| formula | functional | result |
|---|---|---|
| Nb$_{4}$O$_{5}$(101) (P4$_{2}$/nmc)/ThO$_{2}$(111) (Fm-3m) stack | r2SCAN+rVV10 | minimum distance across the interface d$_{min}$ 2.07 angstrom; interface dipole potential step ΔV 0.62 eV |
| Au(111) (Fm-3m)/KBrO$_{3}$(11-20) (R3m) stack | r2SCAN+rVV10 | minimum distance across the interface d$_{min}$ 2.58 angstrom; interface dipole potential step ΔV 0.621 eV |
| CoGa(110) (Pm-3m)/Fe$_{3}$Al$_{2}$Si$_{3}$(001) (P-1) stack | r2SCAN+rVV10 | minimum distance across the interface d$_{min}$ 2.25 angstrom; interface dipole potential step ΔV 0.50 eV |
| Ta$_{2}$C(0001) (P-3m1)/MgS(100) (Fm-3m) stack | r2SCAN+rVV10 | minimum distance across the interface d$_{min}$ 2.64 angstrom; interface dipole potential step ΔV 2.68 eV |
| ThN(100) (Fm-3m)/AlAs(100) (F-43m) stack | r2SCAN+rVV10 | minimum distance across the interface d$_{min}$ 1.97 angstrom; interface dipole potential step ΔV -2.02 eV |
| Fddd TiSi2(010) on F-43m SiC(110) | r2SCAN+rVV10 | minimum distance across the interface d$_{min}$ 1.93 angstrom; interface dipole potential step ΔV -0.509 eV |
| Cu(100) (Fm-3m)/TiO$_{2}$(112) (I4$_{1}$/amd) stack | r2SCAN+rVV10 | minimum distance across the interface d$_{min}$ 1.94 angstrom; interface dipole potential step ΔV -0.84 eV |
| TiGe$_{2}$(010) (Fddd)/Al$_{5}$C$_{3}$N(0001) (P6$_{3}$/mmc) stack | r2SCAN+rVV10 | minimum distance across the interface d$_{min}$ 2.11 angstrom; interface dipole potential step ΔV 1.05 eV |
| Ni$_{3}$Se$_{2}$(10-11) (R32)/ZnS(110) (F-43m) stack | r2SCAN+rVV10 | minimum distance across the interface d$_{min}$ 2.27 angstrom; interface dipole potential step ΔV -0.16 eV |
| SiO$_{2}$(01-11) (P3$_{2}$21)/PbS(110) (Fm-3m) stack | r2SCAN+rVV10 | minimum distance across the interface d$_{min}$ 2.11 angstrom |
| I41md TaAs(001) on F-43m BP(110) | r2SCAN+rVV10 | minimum distance across the interface d$_{min}$ 2.16 angstrom |
| Nb$_{3}$Te(111) (Pm-3n)/Cu$_{2}$MgSiS$_{4}$(010) (Pmn2$_{1}$) stack | r2SCAN+rVV10 | minimum distance across the interface d$_{min}$ 2.42 angstrom; interface dipole potential step ΔV -0.67 eV |
| Pd(100) (Fm-3m)/ZnAl$_{2}$O$_{4}$(110) (Fd-3m) stack | r2SCAN+rVV10 | minimum distance across the interface d$_{min}$ 2.07 angstrom; interface dipole potential step ΔV -0.142 eV |
| LaSe(100) (Fm-3m)/NbAs(001) (I4$_{1}$md) stack, lattice match 3 | r2SCAN+rVV10 | minimum distance across the interface d$_{min}$ 2.51 angstrom |
| ZnGa$_{2}$O$_{4}$(100) (Fd-3m)/Co$_{3}$O$_{4}$(100) (Fd-3m) stack | r2SCAN+rVV10 | minimum distance across the interface d$_{min}$ 1.90 angstrom |
| TiSi$_{2}$(010) (Cmcm)/KTaO$_{3}$(100) (Pm-3m) stack | r2SCAN+rVV10 | minimum distance across the interface d$_{min}$ 1.95 angstrom |